DFT results

According to DFT (PBEsol), rhombohedral HfGe2N4 (R3m) has a cell volume V (hexagonal axes) of 468.9 Å³, a number of formula units Z of 6 and a volume per atom of 11.16 Å³. At the r2SCAN+rVV10 level, orthorhombic Cr2OSI2 (Pmm2) shows a cell volume V of 139.2 Å³ and a number of atoms in the cell of 6. At the r2SCAN+U level, orthorhombic MnO(SO4) (Pnma) shows a cell volume V (28 atoms) of 303.5 Å³ and a volume per atom of 10.84 Å³. At the HSE06+D3 level, monoclinic PtSeSO8 (Cm) shows a cell volume V (22 atoms) of 312.9 Å³. At the rSCAN level, cubic barium zirconium platinum oxide (Ba2ZrPtO6) (Fm-3m) shows a cell volume V of 553.0 Å³, a number of formula units Z of 4 and a volume per atom of 13.82 Å³. According to DFT (PBEsol), hexagonal yttrium rhodium boride (YRh3B2) (P6/mmm) has a cell volume V (6 atoms) of 77.17 Å³. According to OFR2, cubic aluminum sulfide (Al3S4) (P-43m) has a cell volume V (Z = 1) of 138.4 Å³ and a volume per atom of 19.77 Å³. At the DFT (r2SCAN) level, tetragonal lithium beryllium phosphide (LiBeP) (P4/nmm) shows a cell volume V (Z = 2) of 78.18 Å³. According to r2SCANh, rhombohedral potassium yttrium sulfide (KYS2) (R-3m) has a cell volume V (hexagonal axes, 12 atoms) of 310.1 Å³. According to r2SCAN+rVV10, orthorhombic Cu2GeSe3 (Imm2) has a cell volume V (12 atoms) of 255.1 Å³. At the PET-OMat-S (machine-learned potential) level, cubic AuSn2 intermetallic (Fm-3m) shows a cell volume V of 312.5 Å³ and a number of atoms in the cell of 12. According to HSE12s, rhombohedral ordered In0.4Ga0.6P0.8As0.2 (R3m) has a cell volume V (hexagonal axes) of 687.3 Å³ and a number of atoms in the cell of 30. At the r2SCAN+U level, triclinic manganese aluminum oxide (MnAlO3) (P-1) shows a cell volume V (Z = 2) of 94.20 Å³. According to GFN1-xTB (tight binding), tetragonal ordered InP0.5As0.5 (P-4m2) has a cell volume V (4 atoms) of 109.0 Å³ and a volume per atom of 27.25 Å³. According to hybrid DFT (HSE06), orthorhombic Y2TaN3O (Immm) has a cell volume V of 188.6 Å³ and a number of atoms in the cell of 14. According to DFT (PBE), monoclinic PbSO4 (C2/m) has a cell volume V (24 atoms) of 432.0 Å³.